Calculated properties

crystal; symmetry; system; theory; remark; result
Cs₂Si₂Se₅; C2/c; -; HSE06 hybrid DFT; -; "calculated minimum direct energy gap 3.54 eV; calculated band-gap energy (incl. SOC) 3.52 eV"
Hg₇Se₃Te₄; R3m; -; PET-MAD-S 1.6 (machine-learned potential); -; lowest zone-center optical phonon frequency (negative if imaginary) 12.19 1/cm
Nd₂ReC₂; Pnma; -; r2SCAN meta-GGA; -; "elastic stiffness C11 209 GPa; elastic stiffness C12 59.1 GPa; elastic stiffness C13 74.0 GPa; elastic stiffness C22 257 GPa; elastic stiffness C23 66.0 GPa; elastic stiffness C33 170 GPa"
InSn₄Bi; C2/m; -; r2SCAN meta-GGA; -; "Sn 5p electron count per atom (filled states) 2.3; E_F-referenced center of mass of the occupied Sn 5p partial DOS -3.10 eV; Bi 6s electron count per atom (filled states) 1.9; E_F-referenced center of mass of the occupied Bi 6s partial DOS -10.79 eV; Bi 6p electron count per atom (filled states) 3.0; E_F-referenced center of mass of the occupied Bi 6p partial DOS -2.70 eV"
KSc3Cr2O8(OH)6; R-3m; -; r²SCAN shifted to the HSE06 gap; -; "n(E ⊥ c) at 589 nm 1.93; refractive index n in the crystallographic c direction at λ = 589 nm 1.98"
C40 NbSi2; P6222; (10-11) surface; r2SCAN meta-GGA; -; surface energy per unit area 1.94 J/m2
MgPtAu₆; I4/mmm; -; r2SCAN meta-GGA; -; V/N 17.1 Å3/atom
Zr2ZnC; P63/mmc; -; PET-MAD-S 1.6 (machine-learned potential); -; "arithmetic mean of the Voigt and Reuss shear moduli 63.77 GPa; Young's modulus (Voigt–Reuss–Hill average) 160.9 GPa; second-order elastic constant C11 242.5 GPa; second-order elastic constant C12 66.03 GPa; second-order elastic constant C13 52.26 GPa; second-order elastic constant C33 193.0 GPa"
RaCeCuS₃; Cmcm; -; r²SCAN+rVV10; -; "distance between the nearest copper and sulfur atoms 2.33 Å; distance between the nearest cerium and sulfur atoms 2.79 Å; distance between the nearest radium and sulfur atoms 3.23 Å"
SnGeS₂; P2₁/c; 2 + 2 superlattice; r²SCAN+rVV10; -; "density ρ 4.644 g/cm^3; average nearest-neighbor distance 2.477 Å; lattice parameter a 7.548 Å; unit cell dimension b 4.452 Å; unit cell dimension c 10.88 Å; conventional unit-cell parameter β 90.92 deg"
crystalline Ta₃WN₄/ZrO₂ interface; -; -; r²SCAN with HSE06 band edges; "a learned potential made the glass; doubtful"; p-type Schottky barrier height 3.707 eV
hexagonal C(0001)/cubic NbO(100) interface; -; -; r²SCAN+rVV10; -; "work per unit area to separate the interface into two free surfaces 1.51 J/m2; shortest nearest-neighbour distance across the interface 2.39 Å; work function of C minus that of NbO 0.924 eV"
dipotassium magnesium dicarbonate; R-3m; -; r²SCAN0; -; "second-order elastic constant C33 65.8 GPa; second-order elastic constant C44 11.0 GPa; second-order elastic constant C66 64.4 GPa"
Ta₅Ru₄Rh; P4/mmm; -; r2SCAN meta-GGA; -; compression modulus 259 GPa
C5H4Cl2Cu3N3; P21/m; -; r²SCAN+rVV10; -; CBM effective mass 3.20 m₀
cubic FeSi(100)/tetragonal SnO₂(100) heterojunction; -; -; r²SCAN+rVV10 with HSE06 band edges; -; "VBO (FeSi − SnO₂) 2.48 eV; CBO (FeSi − SnO₂) 1.08 eV"
Ni₂Pd₆Au₃; P-1; -; r2SCAN meta-GGA; -; site-projected magnetic moment of Ni 1.16 μ_B
AgAu₄Sn; C2/m; -; r2SCAN meta-GGA; -; "elastic stiffness C11 159 GPa; elastic stiffness C12 116 GPa; elastic stiffness C13 95.7 GPa; elastic stiffness C22 149 GPa; elastic stiffness C23 102 GPa; elastic stiffness C33 156 GPa"
(112) Sr₂ZnF₆ surface; Cmce; terminated by F (out of SrF₂) over F and Sr, from the bulk band edges; r2SCAN meta-GGA; -; VBM depth below vacuum 7.18 eV
(10-17) Fe₅Co₃Ni₂ surface; R-3m; -; r2SCAN meta-GGA; -; surface energy per unit area 2.37 J/m2
Zr₅Ge₃Si; P6₃/mcm; -; r2SCAN meta-GGA; metallic, and in good metals electrons carry most of the heat; "Pugh ratio (K/G) 1.48; P-wave velocity V_P 6.01 km s⁻¹; shear-wave speed c_s 3.59 km s⁻¹; v_m 3.97 km s⁻¹; θ_D 444 K; minimal lattice thermal conductivity (k_min) 1.0 W/mK"
Zn3BeS4; P-43m; (100) surface, ending in half a plane of Zn over 2 S; r2SCAN meta-GGA; -; surface energy per unit area 0.88 J/m2
NaRhSe2; P-3m1; -; EV93; -; hole effective mass (harmonic mean over directions) 1.516 m₀
Ti2Si5; P-1; -; r2SCAN meta-GGA; -; "density ρ 3.78 g/cm^3; E_compound − E_competing phases 59 meV per atom; atomization energy per atom 5.08 eV/atom; density of states at the Fermi level 0.26 per eV per atom"